Simulation summary

DFT-r2SCAN run on Sc5Mg in Cm finished: elastic constant (C44) = 27.0 GPa, elastic constant (C55) = 34.2 GPa, elastic constant (C66) = 28.3 GPa, elastic constant (C15) = -8.2 GPa, elastic constant (C25) = 10.4 GPa, elastic constant (C35) = 1.6 GPa
r2SCAN+rVV10 run on As2 La2 Y1 in P4/mbm finished: elastic constant (C11) = 113 GPa, elastic constant (C12) = 56.3 GPa, elastic constant (C13) = 42.2 GPa, elastic constant (C33) = 120 GPa, elastic constant (C44) = 45.1 GPa, elastic constant (C66) = 38.6 GPa
DFT-r2SCAN run on IrGeAs in P21/c finished: elastic constant (C46) = 0.1 GPa
DFT-r2SCAN run on Sr2Mg5In5 in Pmmm finished: elastic constant (C44) = 17.1 GPa, elastic constant (C55) = 16.8 GPa, elastic constant (C66) = 23.9 GPa
r2SCAN+rVV10 run on LaO in Fddd finished: elastic constant (C44) = 23.7 GPa, elastic constant (C55) = 39.9 GPa, elastic constant (C66) = 32.4 GPa
r2SCAN+U run on Al2 Ge1 Ni1 O6 in R3 finished: elastic constant (C15) = 15.0 GPa
DFT-r2SCAN run on C-type YbDS finished: elastic constant (C44) = 85.6 GPa, elastic constant (C55) = 86.1 GPa, elastic constant (C66) = 57.1 GPa, elastic constant (C15) = -20.8 GPa, elastic constant (C25) = 38.9 GPa, elastic constant (C35) = 13.0 GPa
DFT-r2SCAN run on Mo1 Ti2 in C2/m finished: elastic constant (C44) = 39.5 GPa, elastic constant (C55) = 56.3 GPa, elastic constant (C66) = 71.5 GPa, elastic constant (C15) = 8.4 GPa, elastic constant (C25) = -13.5 GPa, elastic constant (C35) = -5.3 GPa